At the PET-OMAD-S (machine-learned potential) level, Al2Pt3Ca [P6/mmm, hexagonal] shows a conventional cell volume of 104.5 Å³, a number of formula units Z of 1 and a volume per atom of 17.42 Å³.
According to r2SCAN, Mg17RhZn11 [Cm] has a unit cell volume of 1042 Å³ and a number of formula units Z of 2.
According to MEAM (force field), NiCoFe2 [Pmmm, orthorhombic] (remark: doubtful: it relaxed to a cell whose proportions differ from the given one's by over 8%) has a cell volume of 45.93 Å³ and a number of formula units Z of 1.
At the PBEsol+D3(BJ) level, CdLiAs [P63mc, hexagonal] shows a volume of the conventional unit cell (Z = 2) of 113.8 Å³ and a volume per atom of 18.97 Å³.
According to r2SCAN+rVV10, RbBeSb [P63/mmc] has a volume of the unit cell (Z = 2) of 175.9 Å³.
At the r2SCAN level, Er2PbS4 [Pnma, orthorhombic] shows a cell volume (28 atoms) of 674.8 Å³.
According to PET-OMat-S (machine-learned potential), Sn2Cu3Co3 [R-3m, rhombohedral] has a unit cell volume (hexagonal axes, Z = 3) of 329.9 Å³.
According to PET-OMat-S (machine-learned potential), Ni3Fe3Mn2 [R-3m, rhombohedral] has a unit-cell volume (hexagonal axes, 24 atoms) of 253.9 Å³.
At the MACE-MPA-0 (machine-learned potential) level, AlCuRu2 [Pmm2, orthorhombic] shows a unit cell volume of 54.29 Å³, a number of atoms in the cell of 4 and a volume per atom of 13.57 Å³.
At the PBEsol level, Sc2MgO4 [Fd-3m, cubic] shows a cell volume (56 atoms) of 665.4 Å³.
At the PBEsol level, Hg2SeTe [P-4m2, tetragonal] shows a cell volume of 252.7 Å³ and a number of formula units Z of 2.
At the PBEsol level, K2TaNbO6 [P4mm] shows a unit cell volume (10 atoms) of 127.2 Å³ and a volume per atom of 12.72 Å³.
According to PBE, ZnCdS2 [R3m, rhombohedral] has a unit-cell volume (hexagonal axes) of 277.1 Å³ and a number of formula units Z of 3.
According to r2SCAN, K3LiCa4B4O12 [R3, rhombohedral] has a volume of the unit cell (hexagonal axes) of 1040 Å³ and a number of formula units Z of 3.
At the SevenNet-0 (machine-learned potential) level, Pb2ZrSnO6 [I4mm] shows a unit cell volume of 292.6 Å³ and a number of atoms in the cell of 20.
At the SevenNet-l3i5 (machine-learned potential) level, Hg4BeTe5 [I-4, tetragonal] shows a unit-cell volume (Z = 2) of 672.7 Å³ and a volume per atom of 33.64 Å³.
At the PBE level, Bi2Mn3Cr3 [P-6m2, hexagonal] shows a volume of the unit cell (Z = 1) of 126.1 Å³.
At the optB88-vdW level, SrZnCdF6 [P312] shows a cell volume of 140.6 Å³ and a number of formula units Z of 1.
According to r2SCAN, Ga4Pt3Sr2Ge [P-4m2, tetragonal] has a unit cell volume of 200.8 Å³, a number of atoms in the cell of 10 and a volume per atom of 20.08 Å³.
At the HSE12s level, Au8NbTa3 [Immm, orthorhombic] shows a conventional cell volume of 409.6 Å³ and a number of formula units Z of 2.
According to r2SCAN+rVV10, TaGe [Pnma] has a unit cell volume of 131.5 Å³ and a number of formula units Z of 4.
At the HSE06 level, CuSiP2 [I-42d, tetragonal] shows a unit cell volume of 286.0 Å³ and a number of atoms in the cell of 16.
At the PET-OMAD-S (machine-learned potential) level, dhcp Al [P63/mmc, hexagonal] shows a volume of the unit cell (4 atoms) of 64.96 Å³.
At the r2SCAN+rVV10 level, MgGe4Se5 [R3m] shows a volume of the conventional unit cell (hexagonal axes) of 653.4 Å³ and a number of atoms in the cell of 30.
At the r2SCAN level, Cd7Pd3 [Im-3m, cubic] shows a cell volume of 840.8 Å³ and a number of atoms in the cell of 40.
At the MACE-MPA-0 (machine-learned potential) level, Cd2MgS2Te [Cm, monoclinic] shows a unit cell volume of 343.0 Å³ and a number of atoms in the cell of 12.
At the r2SCAN level, ScYSi2O7 [C2, monoclinic] shows a cell volume V of 267.3 Å³ and a number of atoms in the cell of 22.
At the HISS+SOC level, Sc4AsS4 [I4/m, tetragonal] shows a unit cell volume (Z = 2) of 360.6 Å³.
At the SevenNet-l3i5 (machine-learned potential) level, Zn5Ni [R32, rhombohedral] shows a volume of the conventional unit cell (hexagonal axes) of 245.7 Å³ and a number of atoms in the cell of 18.
According to r2SCAN, Ta2O5 [I-4, tetragonal] has a volume of the unit cell (Z = 10) of 958.3 Å³ and a volume per atom of 13.69 Å³.
According to r2SCAN, MgSb2S4 [Fd-3m, cubic] has a cell volume of 1390 Å³, a number of atoms in the cell of 56 and a volume per atom of 24.82 Å³.
According to PET-OMAD-S (machine-learned potential), AlGaIn3As5 [Imm2, orthorhombic] has a unit-cell volume (20 atoms) of 519.3 Å³ and a volume per atom of 25.97 Å³.